Simulation summary

r²SCAN+DMFT at 600 K, paramagnetic gives V5MnN3 (space group #8) (double counting: following, bands: r2scan, kelvin: 600) an E_g (DMFT, paramagnetic) of 0.0 eV, a local magnetic moment at long times in dynamical mean-field theory of 1.22 μ_B and an equal-time local moment from DMFT of 2.32 μ_B.
PBEsol+DMFT at 600 K with a fixed double counting, paramagnetic gives Pd9Ni3B2 (space group #164) (double counting: fixed, bands: pbesol, kelvin: 600) an E_g (DMFT, paramagnetic) of 0.0 eV, a largest long-lived local moment along one axis in paramagnetic DMFT of 0.80 μ_B and a maximum instantaneous local moment along a single axis (DMFT) of 1.06 μ_B.
r²SCAN+DMFT at 600 K with a fixed double counting, paramagnetic predicts that SnNiNd (space group #62) (remark: 4f levels left out; 4f moments left out) has an E_g (DMFT, paramagnetic) of 0.0 eV, a m*/m_DFT from DMFT of 1.20, a Sommerfeld coefficient γ per formula unit from DMFT of 7.9 mJ/(mol K²), a maximum instantaneous local moment along a single axis (DMFT) of 0.99 μ_B and a largest long-lived local moment along one axis in paramagnetic DMFT of 0.10 μ_B.
r²SCAN+DMFT at 600 K, paramagnetic gives VTiN2 (space group #166) (double counting: following, bands: r2scan, kelvin: 600) an E_g (DMFT, paramagnetic) of 0.0 eV.
r²SCAN+DMFT at 600 K, paramagnetic gives CoTi2S4 (space group C2/m) (double counting: following, bands: r2scan, kelvin: 600) an E_g (DMFT, paramagnetic) of 0.0 eV, a largest long-lived local moment along one axis in paramagnetic DMFT of 1.45 μ_B and a maximum instantaneous local moment along a single axis (DMFT) of 1.727 μ_B.
r²SCAN+DMFT at 600 K with U = 4.9 eV and a fixed double counting, paramagnetic predicts that Pd5NiSe (space group #123) (u: 4.9, double counting: fixed, bands: r2scan, kelvin: 600) has an E_g (DMFT, paramagnetic) of 0.0 eV, a largest long-lived local moment along one axis in paramagnetic DMFT of 0.75 μ_B and a maximum instantaneous local moment along a single axis (DMFT) of 1.08 μ_B.
PBEsol+DMFT at 600 K with a fixed double counting, paramagnetic predicts that Mn2SiN (space group #194) (double counting: fixed, bands: pbesol, kelvin: 600) has an E_g (DMFT, paramagnetic) of 0.0 eV, a largest long-lived local moment along one axis in paramagnetic DMFT of 2.42 μ_B and a maximum instantaneous local moment along a single axis (DMFT) of 2.92 μ_B.
r²SCAN+DMFT at 600 K with a fixed double counting, paramagnetic predicts that In2RhCo3Ti2 (space group #132) has an E_g (DMFT, paramagnetic) of 0.0 eV, a maximum instantaneous local moment along a single axis (DMFT) of 1.55 μ_B and a largest long-lived local moment along one axis in paramagnetic DMFT of 0.51 μ_B.
PBEsol+DMFT at 600 K with a fixed double counting, paramagnetic gives SnNi9Hf2 (space group #123) (double counting: fixed, bands: pbesol, kelvin: 600) an E_g (DMFT, paramagnetic) of 0.0 eV, a m*/m_DFT from DMFT of 1.24, a Sommerfeld coefficient γ per formula unit from DMFT of 5.4 mJ/(mol K²), a largest long-lived local moment along one axis in paramagnetic DMFT of 0.04 μ_B and a maximum instantaneous local moment along a single axis (DMFT) of 1.01 μ_B.
PBEsol+DMFT at 600 K with a fixed double counting, paramagnetic gives Bi2Pd3S2 (space group #199) an E_g (DMFT, paramagnetic) of 0.0 eV, a m*/m_DFT from DMFT of 1.02, a Sommerfeld coefficient γ per formula unit from DMFT of 4.3 mJ/(mol K²), a maximum instantaneous local moment along a single axis (DMFT) of 0.81 μ_B and a largest long-lived local moment along one axis in paramagnetic DMFT of 0.00 μ_B.
PBEsol+DMFT at 600 K with a fixed double counting, paramagnetic gives Fe3Mn3Cr2Ti3Zr (space group #156) (double counting: fixed, bands: pbesol, kelvin: 600) an E_g (DMFT, paramagnetic) of 0.0 eV, a m*/m_DFT from DMFT of 1.70, a Sommerfeld coefficient γ per formula unit from DMFT of 70.9 mJ/(mol K²), a largest long-lived local moment along one axis in paramagnetic DMFT of 0.81 μ_B and a maximum instantaneous local moment along a single axis (DMFT) of 2.15 μ_B.
PBEsol+DMFT at 600 K with a fixed double counting, paramagnetic gives Ga5CoHf (space group #123) an E_g (DMFT, paramagnetic) of 0.0 eV, a m*/m_DFT from DMFT of 1.10, a Sommerfeld coefficient γ per formula unit from DMFT of 6.1 mJ/(mol K²), a maximum instantaneous local moment along a single axis (DMFT) of 1.34 μ_B and a largest long-lived local moment along one axis in paramagnetic DMFT of 0.06 μ_B.
PBEsol+DMFT at 600 K with a fixed double counting, paramagnetic predicts that Pd6NiB (space group #148) (double counting: fixed, bands: pbesol, kelvin: 600) has an E_g (DMFT, paramagnetic) of 0.0 eV, a largest long-lived local moment along one axis in paramagnetic DMFT of 0.80 μ_B and a maximum instantaneous local moment along a single axis (DMFT) of 1.06 μ_B.
PBEsol+DMFT at 600 K with J = 0.77 eV and a fixed double counting, paramagnetic predicts that 1T-VS2 (j: 0.77, double counting: fixed, kelvin: 600) has an E_g (DMFT, paramagnetic) of 0.0 eV, a m*/m_DFT from DMFT of 1.60, a Sommerfeld coefficient γ per formula unit from DMFT of 11.2 mJ/(mol K²), a largest long-lived local moment along one axis in paramagnetic DMFT of 0.60 μ_B and a maximum instantaneous local moment along a single axis (DMFT) of 1.92 μ_B.
PBEsol+DMFT at 600 K with a fixed double counting, paramagnetic gives Ti8C3N (space group #186) an E_g (DMFT, paramagnetic) of 0.0 eV, a m*/m_DFT from DMFT of 1.17, a Sommerfeld coefficient γ per formula unit from DMFT of 23.0 mJ/(mol K²), a maximum instantaneous local moment along a single axis (DMFT) of 1.58 μ_B and a largest long-lived local moment along one axis in paramagnetic DMFT of 0.10 μ_B.
PBEsol+DMFT at 600 K with J = 0.1 eV, paramagnetic predicts that NiPd5In2 (space group P4/mmm) (j: 0.1, double counting: following, kelvin: 600) has an E_g (DMFT, paramagnetic) of 0.0 eV, a largest long-lived local moment along one axis in paramagnetic DMFT of 0.80 μ_B and a maximum instantaneous local moment along a single axis (DMFT) of 1.08 μ_B.